First-principles data

DFT-r2SCAN run on MgCrIr2 (space group P4/mmm) finished: cell volume V = 56.68 Å³, number of atoms in the cell = 4
DFT-r2SCAN run on NaGeB3 (space group Pnnm) finished: cell volume V (Z = 4) = 245.6 Å³
PBE0 run on Re2O7 (space group P212121) (remark: it relaxed far from the starting structure) finished: cell volume V (72 atoms) = 1174 Å³
DFT-r2SCAN run on famatinite Cu3SbS4 (space group I-42m) finished: cell volume V (16 atoms) = 309.4 Å³, volume per atom = 19.34 Å³
DFT-PBEsol run on Zr2AlN3 (space group Immm) finished: cell volume V = 129.8 Å³, number of formula units Z = 2
DFT-HSE06 run on Ir3Ni2 (space group C2/m) finished: cell volume V = 126.4 Å³, number of formula units Z = 2
DFT-r2SCAN run on Zr4N3 (space group I4/mmm) finished: cell volume V (28 atoms) = 386.7 Å³
PET-OMAD-S (machine-learned potential) run on zinc-blende BP (space group F-43m) finished: cell volume V (8 atoms) = 92.30 Å³, volume per atom = 11.54 Å³
PET-OMat-S (machine-learned potential) run on TiTaNi5Pt (space group Pmm2) finished: cell volume V (Z = 1) = 101.5 Å³, volume per atom = 12.69 Å³
DFT-r2SCAN run on SrCa2Ir (space group Pnma) finished: cell volume V (Z = 4) = 486.2 Å³
PET-OMat-S (machine-learned potential) run on LaWAs3 (space group R-3c) finished: cell volume V (hexagonal axes) = 690.5 Å³, number of atoms in the cell = 30, volume per atom = 23.02 Å³
DFT-r2SCAN run on Si7C4N4 (space group P3m1) finished: cell volume V (15 atoms) = 155.9 Å³, volume per atom = 10.39 Å³
DFT-PBEsol run on CdIn2PbO6 (space group R-3) finished: cell volume V (hexagonal axes, Z = 3) = 428.0 Å³
DFT-r2SCAN run on K2Ni(SeO3)2 (space group R-3m) finished: cell volume V (hexagonal axes, Z = 3) = 480.8 Å³
SevenNet-0 (machine-learned potential) run on AlB2-type calcium disilicide finished: cell volume V = 61.37 Å³, number of atoms in the cell = 3
r2SCAN+rVV10 run on ordered Sc4.5In1.5N (space group P-3m1) finished: cell volume V = 268.2 Å³, number of atoms in the cell = 14